{"compound": "YFeGa3", "space_group": "Pm-3m", "method": "r²SCAN", "Fermi-level DOS projected onto Y 4d orbitals (per eV per Y atom)": 0.31, "Fermi-level DOS projected onto Fe 3d orbitals (per eV per Fe atom)": 1.11, "Fermi-level DOS projected onto Ga 4s orbitals (per eV per Ga atom)": 0.035, "Fermi-level DOS projected onto Ga 4p orbitals (per eV per Ga atom)": 0.18}
{"compound": "CaPtSi3", "space_group": "I4mm", "method": "r²SCAN", "Fermi-level density of states [per eV per atom]": 0.27}
{"compound": "Ba2PbTiO6", "space_group": "Fm-3m", "system": "biaxial ε_∥ = +2%, (001) plane", "method": "PBEsol", "lowest zone-center optical phonon frequency (negative if imaginary) [cm-1]": -57.33, "mean high-frequency relative permittivity": 6.255, "n_avg (long-wavelength limit, mean over directions)": 2.501}
{"compound": "Tl2SeS2", "space_group": "Cmc21", "method": "r2SCAN+rVV10", "average QTAIM charge of Tl [e]": 0.60, "average QTAIM charge of Se [e]": 0.13, "average QTAIM charge of S [e]": -0.67}
{"compound": "LaTe3", "space_group": "Cmcm", "method": "HSE06 with spin–orbit coupling", "thermopower S (undoped, c direction, 600 K) [μV K⁻¹]": -1}
{"compound": "BiMg2InO6", "space_group": "R3", "system": "p-type conduction", "method": "HSE06 with spin–orbit coupling", "thermoelectric power (TEP) at 300 K with doping of 1e+18 per cubic centimetre [μV K⁻¹]": 764, "thermoelectric power (TEP) at 300 K with doping of 1e+19 per cubic centimetre [μV K⁻¹]": 566, "thermoelectric power (TEP) at 300 K with doping of 1e+20 per cubic centimetre [μV K⁻¹]": 369, "thermoelectric power (TEP) at 300 K with doping of 1e+21 per cubic centimetre [μV K⁻¹]": 180}
{"compound": "NiSi3P4", "space_group": "I-42m", "method": "r2SCAN with spin–orbit coupling", "remark": "The undoped crystal's own electrons and holes change the coefficient by 10 μV/K or more up to 10¹⁹ per cm³ at 600 K and up to 10²⁰ at 900 K, and the second set's often at heavier doping and lower temperature too. Those values hang on the gap, and on giving electrons and holes the same relaxation time. r2SCAN usually makes a gap too narrow. HSE06 gives these bands a gap of 0.90 eV", "intrinsic S at 300 K [μV K⁻¹]": 135, "intrinsic S at 600 K [μV K⁻¹]": 46, "intrinsic S at 900 K [μV K⁻¹]": 11}
{"compound": "YAlF6", "space_group": "Fm-3m", "system": "Al_Y, under the most favorable growth conditions for the defect", "method": "r2SCAN with HSE06 band edges", "remark": "further charges may be stable", "E_form at the VBM (q = +1) [eV]": -1.47, "E_form at the VBM (q = 0) [eV]": 1.28}